Computed values

| crystal | symmetry | case | method | remark | result |
|---|---|---|---|---|---|
| Cu2Ga2Te3S | C2, monoclinic | - | r2SCAN+rVV10 | - | C46 -0.3 GPa |
| CuNi3S8 | R-3, rhombohedral | - | r²SCAN | - | normalized volume derivative of the magnetic moment, (V/M)(dM/dV) 0.59; inverse volume compressibility 92.1 GPa |
| CaCu2AgAs2 | P-3m1 | - | r²SCAN | - | average interband contribution to Im(ε) in the 800–2500 nm range 16 |
| Rb2NaTiF6 | Immm, orthorhombic | - | r2SCAN+U | - | effective density of states for holes at T = 300 K 9.1e+20 per cm³ |
| Mn4PuS8 | R-3m, rhombohedral | - | r²SCAN | - | saturation magnetization 0.83 T; P(E_F) 100 % |
| Fe13Si3 | Amm2, orthorhombic | - | r²SCAN | - | K_0 175 GPa |
| AlN | - | B migration by the interstitial mechanism, wurtzite, charge -1, unpaired electrons: 2 | RPA+ on HSE06's orbitals | If the spin changes on the way, to 0 unpaired electrons, the barrier in r2SCAN could be as low as 0.70 eV; In HSE06 the form with 0 unpaired electrons is 0.08 eV lower, and its own barrier is 0.64 eV; The program warned of lost_moment; this method missed its lab check | (0 0 1) in-plane migration barrier 1.96 eV |
| Sr3GeO5 | P4/ncc, tetragonal | O-site C (CO), site 16g at 0.08 0.66 0.4 | r2SCAN with HSE06 band edges | - | zero-phonon energy for electron capture at a centre of charge +4 2.56 eV; Franck-Condon shift d_FC for capture of an electron by a center of charge +4 1.44 eV; average phonon energy ⟨ħω⟩ for electron trapping at a defect of charge +4 76 meV; lower bound on the electron–phonon coupling strength (Huang–Rhys S) for electron capture at defect charge +4 18.9 |
| Ge3Si | P3m1 | - | r²SCAN | - | total magnetic moment per atom 0.0 μ_B/atom |
| Fr3AuCl2 | Immm, orthorhombic | - | r2SCAN+rVV10 | - | m_e* 0.68 m0 |
| ErBiO3 | Pnma, orthorhombic | - | HSE | 4f levels left out | calculated band gap E_g 4.0 eV |
| BiTeI | P3m1, trigonal | - | r2SCAN with spin–orbit coupling | The undoped crystal's own electrons and holes change the coefficient by 10 μV/K or more up to 10¹⁹ per cm³ at 600 K and up to 10¹⁹ at 900 K, and the second set's often at heavier doping and lower temperature too. Those values, of which some even have their sign reversed, hang on the gap, and on giving electrons and holes the same relaxation time. r2SCAN usually makes a gap too narrow. HSE06 gives these bands a gap of 0.44 eV | intrinsic electrical conductivity divided by the relaxation time at 300 K 0.0021 ×10¹⁸ per Ω m s; intrinsic electrical conductivity divided by the relaxation time at 600 K 0.14 ×10¹⁸ per Ω m s; intrinsic electrical conductivity divided by the relaxation time at 900 K 0.75 ×10¹⁸ per Ω m s |
| Cu2MnSiSe4 | I-42m | - | PBEsol+SOC | - | total magnetic moment per atom 0.6 μ_B/atom |
| LuHCl | R-3m, rhombohedral | nanosheet, 2 layers | optPBE-vdW | - | calculated band gap E_g 0.0 eV |
| Y5SiSe5 | C2/m, monoclinic | - | r2SCAN+rVV10 | - | Fermi-level DOS projected onto Y 4d orbitals (per eV per Y atom) 0.36; Fermi-level DOS projected onto Si 3p orbitals (per eV per Si atom) 0.084; Fermi-level DOS projected onto Se 4p orbitals (per eV per Se atom) 0.036 |
| Mg4Te3S | Pmn21 | Al on Mg's site, site 2a at 0 0.83 0.45, in the growth that favours it most | r2SCAN+rVV10 with HSE06 band edges | - | defect formation enthalpy with the Fermi energy at midgap 0.05 eV |
| ScPaCl6 | C2/m, monoclinic | - | r2SCAN+rVV10 | - | effective mass of holes in the [101] direction 0.41 m0; hole effective mass along b 16 m0; effective mass of holes in the [10−1] direction 35 m0 |
| GaTaO4 | Cmmm, orthorhombic | O-site F (FO) (next to 1 Ga and 2 Ta), 1 in 16 | r2SCAN+D3(BJ)-ATM | - | total magnetic moment per cell 1 Bohr magnetons; largest local spin magnetic moment μ_spin 0.194 Bohr magnetons |
| AlCrAsO6 | P-31c | - | r2SCAN+U | - | ε_1 at 633 nm 2.9; dielectric loss factor ε″ at 633 nm wavelength 1.4 |
| UVF6 | Fm-3m | - | r2SCAN+U | - | E above hull 53 meV atom⁻¹; ρ_calc 4.34 g/cm³ |
| CaCuSn | P-6m2, hexagonal | - | r²SCAN | - | CIE 1976 lightness 75; a* coordinate in CIELAB color space -1; CIELAB b* -7; chroma (C*_ab) 7 |
| V0.25Hf0.75B2 | P6/mmm | random alloy | r²SCAN | - | formation energy per atom -0.9 eV per atom |
| BiSbS3 | Pnma, orthorhombic | chemically disordered alloy | r2SCAN+rVV10 | - | average Bi–S nearest-neighbor distance 2.76 angstrom; average Sb–S nearest-neighbor distance 2.65 angstrom |
| CsYPuBr6 | P-31c | - | r2SCAN+U | - | total magnetic moment per atom 0.7 μ_B/atom |